| Formula | Space group | Theory | Unit-cell volume [Å³] | Number of formula units Z | Volume per atom [Å³] |
|---|---|---|---|---|---|
| orthorhombic SnSiO4 | Imm2 | PBEsol | 501.6 | 4 | 20.90 |